First-principles data

- La3MnGaSe7 (P63): HSE calculated min. direct gap 2.84 eV
- paramontroseite O$_2$V (#62): HSE calculated min. direct gap 1.08 eV